DFT results

Si2Se (space group Cmcm) was studied in r2SCAN+rVV10, where its energy above the hull (EAH) equals 53 meV atom⁻¹, its cohesive energy of the solid equals 4.31 eV atom⁻¹, its D(EF) equals 0.013 per eV per atom, its bare Sommerfeld coefficient equals 0.09 mJ/(mol K²) and its mass density equals 3.27 g/cm^3. CrCoRu2 (space group P4/mmm) was studied in r2SCAN, where its energy above the hull (EAH) equals 128 meV atom⁻¹, its cohesive energy of the solid equals 5.07 eV atom⁻¹, its D(EF) equals 0.90 per eV per atom, its bare Sommerfeld coefficient equals 8.52 mJ/(mol K²) and its mass density equals 10.16 g/cm^3. Within PBEsol+DMFT, FeSc₂Si₂ (space group Immm) is found to have an electronic specific-heat coefficient γ of 10.030 mJ/(mol K²). LaCoGe₂ (space group Cmcm) was studied in r2SCAN, where its isochoric heat capacity CV at T = 50 K equals 32.8 J/(mol K), its isochoric heat capacity CV at T = 100 K equals 68.8 J/(mol K), its isochoric heat capacity CV at T = 200 K equals 90.0 J/(mol K), its isochoric heat capacity CV at T = 298 K equals 95.2 J/(mol K), its isochoric heat capacity CV at T = 600 K equals 98.4 J/(mol K) and its isochoric heat capacity CV at T = 1000 K equals 99.2 J/(mol K). Within r2SCAN+rVV10, Nb₂O₅-TiO₂-Ta₂O₅ glass (25.9 mol% Nb₂O₅ and 22.2 mol% Ta₂O₅, balance TiO₂) (remark: a learned potential made the glass) is found to have a vibrational entropy at 300 K of 2.29 k_B per atom and a zero-point energy (ZPE) of 72.8 meV atom⁻¹. β-TeO2 (space group Pbca) was studied in r2SCAN+rVV10, where its isochoric heat capacity CV at T = 50 K equals 12.6 J/(mol K), its isochoric heat capacity CV at T = 100 K equals 27.6 J/(mol K), its isochoric heat capacity CV at T = 200 K equals 48.0 J/(mol K), its isochoric heat capacity CV at T = 298 K equals 58.8 J/(mol K), its isochoric heat capacity CV at T = 600 K equals 69.9 J/(mol K) and its isochoric heat capacity CV at T = 1000 K equals 72.9 J/(mol K). When TeO2 (P41212) is measured, the heat capacity is 15.89 cal/(mol K) (298 K). Within r2SCAN, NiAu5Zn4 (space group P4/mmm) is found to have an energy above the hull (EAH) of 47 meV atom⁻¹, a cohesive energy of the solid of 2.92 eV atom⁻¹, a D(EF) of 0.32 per eV per atom, a bare Sommerfeld coefficient of 7.7 mJ/(mol K²), a mass density of 14.22 g/cm^3 and a DFT+SOC formation energy of -0.167 eV atom⁻¹. HfNb₂N (space group P4/nmm) was studied in PBEsol+DMFT, where its electronic specific-heat coefficient γ equals 7.124 mJ/(mol K²).